compound, space group, functional, result
Ca3Al3SbSi2O14, P321, r2SCAN, effective mass of conduction electrons within the a–b plane 0.54 mₑ; effective mass of electrons along the crystallographic c axis 0.54 mₑ
KAgLaCl5, C2/c, r²SCAN+rVV10, conduction-band effective mass at 3° from the c axis 33 mₑ
BiInSe3, Pnma, r²SCAN+rVV10, electron effective mass along [010] 0.21 mₑ; effective mass of electrons along the crystallographic c axis 0.43 mₑ; effective mass of electrons along the crystallographic a axis 1.9 mₑ
ordered Ba0.75Ca0.25F2, I4/mmm, r2SCAN, effective mass of conduction electrons within the a–b plane 0.77 mₑ; effective mass of electrons along the crystallographic c axis 1.2 mₑ
KNiRhBr6, P312, r²SCAN+U+rVV10, effective mass of conduction electrons within the a–b plane 6.5 mₑ; effective mass of electrons along the crystallographic c axis 3.8 mₑ
NaTl2NpS4, P2/m, r²SCAN+rVV10, conduction-band effective mass along the [10−1] axis 0.37 mₑ; electron effective mass along [010] 1.5 mₑ; effective electron mass at 5° to the [101] direction 3.9 mₑ
LaCu2ScO2Se2, P4mm, r2SCAN, effective mass of conduction electrons within the a–b plane 1.6 mₑ; effective mass of electrons along the crystallographic c axis 0.65 mₑ
KCrSeS, R3m, r2SCAN, effective mass of conduction electrons within the a–b plane 0.50 mₑ; effective mass of electrons along the crystallographic c axis 1.0 mₑ
C26H20N2, C2, r²SCAN+rVV10, electron effective mass along [010] 2.6 mₑ; conduction-band effective mass at 6° from the c axis 10 mₑ; electron effective mass at 6° from the normal to the bc plane 36 mₑ
C6H14N2, P2_1/c, r²SCAN+rVV10, conduction-band effective mass at 14° from the normal to the (001) plane 0.83 mₑ; electron effective mass along [010] 1.5 mₑ; electron effective mass m_e* at 14° from a 1.9 mₑ
RaTlBi, P3m1, r²SCAN+rVV10, effective mass of conduction electrons within the a–b plane 0.23 mₑ; effective mass of electrons along the crystallographic c axis 0.73 mₑ
CuZnF4, Cmmm, r2SCAN, effective mass of electrons along the crystallographic c axis 2.9 mₑ; electron effective mass along [010] 4.9 mₑ; effective mass of electrons along the crystallographic a axis 4.9 mₑ
CsTiSn2Cl8, P-1, r²SCAN+U+rVV10, conduction-band effective mass at 18° to the b direction 4.7 mₑ; effective electron mass at 5° to the [101] direction 18 mₑ; effective electron mass at 24° to the [11−1] direction 25 mₑ
Cs3LaSb2O6, P-3m1, r2SCAN, effective mass of conduction electrons within the a–b plane 1.3 mₑ; effective mass of electrons along the crystallographic c axis 18 mₑ
BiTiSbO6, P-31c, r2SCAN, effective mass of conduction electrons within the a–b plane 0.59 mₑ; effective mass of electrons along the crystallographic c axis 1.5 mₑ
BaCuScTeSe2, Cmcm, r²SCAN+rVV10, effective mass of electrons along the crystallographic a axis 0.39 mₑ; effective mass of electrons along the crystallographic c axis 1.3 mₑ; electron effective mass along [010] 1.7 mₑ
SrHg2Cl6, C2/m, r²SCAN+rVV10, electron effective mass at 4° from the normal to the bc plane 0.41 mₑ; electron effective mass along [010] 0.45 mₑ; conduction-band effective mass at 4° from the c axis 0.75 mₑ
ZrO2, C2/m, r2SCAN, electron effective mass along [010] 1.4 mₑ; electron effective mass at 3° from the normal to the bc plane 3.1 mₑ; conduction-band effective mass at 3° from the c axis 7.7 mₑ
PdTaF6, C2/m, r²SCAN+rVV10, electron effective mass along [010] 25 mₑ; conduction-band effective mass at 2° from the c axis 50 mₑ
Bi11Co2O20, P1, r²SCAN+U, conduction-band effective mass at 16° to the b direction 5.3 mₑ; conduction-band effective mass at 17° from the c axis 7.9 mₑ; electron effective mass at 16° from the normal to the bc plane 12 mₑ
C4H4N2, Pna2_1, r²SCAN+rVV10, effective mass of electrons along the crystallographic c axis 2.2 mₑ; electron effective mass along [010] 4.7 mₑ
NiTeO4, Imma, r²SCAN+U+rVV10, effective mass of electrons along the crystallographic a axis 0.31 mₑ; electron effective mass along [010] 0.37 mₑ; effective mass of electrons along the crystallographic c axis 0.64 mₑ
ordered Cs1.5Na0.5CrO4, P-3m1, r2SCAN, effective mass of conduction electrons within the a–b plane 10 mₑ; effective mass of electrons along the crystallographic c axis 4.2 mₑ
Cs4La3NpS8, R-3m, r²SCAN+rVV10, effective mass of conduction electrons within the a–b plane 0.57 mₑ; effective mass of electrons along the crystallographic c axis 0.68 mₑ